Computed values

orthorhombic IrGe (Pnma) was studied in MS2, where its unit cell volume equals 121.9 Å³ and its number of formula units Z equals 4.
AgAlO2 (I-42d) was studied in OFR2, where its unit-cell volume (16 atoms) equals 200.8 Å³ and its volume per atom equals 12.55 Å³.
Within r2SCAN+SOC, tetragonal CdCaTe$_2$ (P4/mmm) is found to have a cell volume of 122.2 Å³ and a number of atoms in the cell of 4.
Within r²SCAN, monoclinic Sr(SCN)$_2$ (C2/c) is found to have a conventional cell volume (28 atoms) of 538.2 Å³ and a volume per atom of 19.22 Å³.
CrHfTiO7 (R-3) was studied in r2SCAN+rVV10, where its conventional cell volume (hexagonal axes) equals 772.2 Å³ and its number of formula units Z equals 6.
tetragonal InHF$_2$ (P4/mmm) was studied in PBEsol+D3(BJ), where its unit cell volume equals 64.33 Å³ and its number of formula units Z equals 1.
GaAsS₄ (I4̄) was studied in PBEsol, where its cell volume (Z = 2) equals 279.1 Å³ and its volume per atom equals 23.26 Å³.
Within PET-OMat-S (machine-learned potential), AlB2N3 (Cmc21) is found to have a unit cell volume (24 atoms) of 175.8 Å³.